{"formula": "V2RhPd6", "sg": "#12", "xc": "r²SCAN", "plasma frequency ωp [eV]": 2.74, "square root of the mean-square Fermi velocity [×10⁵ m/s]": 2.11, "resistivity–mean free path product (ρλ) [×10⁻¹⁶ Ω m²]": 15.3, "smallest intraband plasma frequency [eV]": 2.60, "Drude plasma energy (maximum over directions) [eV]": 2.90, "ρλ product along the best axis [×10⁻¹⁶ Ω m²]": 14.1}
{"formula": "Ir3PdAl4", "sg": "P4/mmm", "xc": "r²SCAN", "asymmetry parameter η of the Pd EFG tensor": 0.00, "absolute value of the nuclear quadrupole coupling constant of palladium [MHz]": 5.47, "highest NQR transition frequency for Pd [MHz]": 1.64, "principal EFG component Vzz at the Al site [×10²¹ V/m²]": -0.54, "asymmetry parameter η of the Al EFG tensor": 0.95}
{"formula": "Ti2NbTe6", "sg": "#12", "xc": "r²SCAN+rVV10", "bulk modulus [GPa]": 30}
{"formula": "SrCoMoN3", "sg": "#14", "xc": "r²SCAN+rVV10", "volume per atom [Å³/atom]": 14.3}
{"formula": "MnFe7", "sg": "#139", "xc": "r²SCAN", "Mn RMS displacement per axis at 0 K [angstrom]": 0.043, "Fe RMS displacement per axis at 0 K [angstrom]": 0.041}
{"formula": "wurtsalt ZnZrN2", "case": "under biaxial strain of -1.5% in the (0001) plane", "xc": "HSE06+BSE", "RI at 589 nm (incl. excitons)": 3.027}
{"formula": "CaScAuSn", "sg": "#216", "xc": "r²SCAN", "calculated Eg^SOC [eV]": 0.00}
{"formula": "La6As2PCl3", "sg": "#12", "xc": "r²SCAN+rVV10", "heat of formation [eV per atom]": -1.98}
{"formula": "TiCu2Al", "sg": "Fm-3m", "xc": "PET-OMat-S (machine-learned potential)", "frequency of the lowest Γ-point optical mode (negative values denote imaginary frequencies) [cm⁻¹]": 140.4}
{"formula": "wurtzite boron monophosphide", "sg": "#186", "case": "interstitial H atom (H(i))", "xc": "r²SCAN with HSE06 band edges", "remark": "further charges may be stable", "zero-phonon line (ZPL) for electron capture at q = +1 [eV]": 0.95, "classical activation energy for non-radiative electron capture by a centre of charge +1 [eV]": 0.00}
{"formula": "ZrCu5–c-BN (110) interface", "xc": "r²SCAN with HSE06 band edges", "remark": "this method failed its lab check", "Schottky barrier to the conduction band [eV]": 2.47, "Schottky barrier to the valence band [eV]": 3.31}
{"formula": "V2O5", "sg": "Cc", "case": "neutral O vacancy (site 3 of 5), 28-atom cell, V-rich", "xc": "HSE", "remark": "doubtful: it includes the strain energy of another functional's geometry", "formation enthalpy [eV]": -0.94}
{"formula": "Sr2Bi3", "sg": "#52", "xc": "r²SCAN+SOC", "remark": "The undoped crystal's own electrons and holes change the coefficient by 10 μV/K or more up to 10²¹ per cm³ at 300 K, up to 10²¹ at 600 K and up to 10²¹ at 900 K, and the second set's often at heavier doping and lower temperature too. Those values, of which some even have their sign reversed, hang on the overlap, and on giving electrons and holes the same relaxation time. r2SCAN can close a real gap. HSE06 gives these bands no gap", "σ/τ (undoped, 300 K) [×10¹⁸ per Ω m s]": 120, "σ/τ (undoped, 600 K) [×10¹⁸ per Ω m s]": 120, "σ/τ (undoped, 900 K) [×10¹⁸ per Ω m s]": 120}
{"formula": "Cs2Ba2STe2", "sg": "#12", "case": "at the lattice parameters of Cs2Pb2STe2", "xc": "GGA-PBEsol", "direction-averaged hole mass mh (harmonic mean) [m_0]": 1.830}
{"formula": "CaAgP", "sg": "Pnma", "xc": "r²SCAN", "Ca RMS displacement per axis at 0 K [angstrom]": 0.050, "Ag RMS displacement per axis at 0 K [angstrom]": 0.046, "P RMS displacement per axis at 0 K [angstrom]": 0.051}
{"formula": "2H-tungsten telluride", "case": "Ta incorporated on the W sublattice (Ta(W))", "xc": "r²SCAN+rVV10 with HSE06 band edges", "no. of unpaired e⁻ (charge 0)": 1, "no. of unpaired e⁻ (charge -1)": 0.00}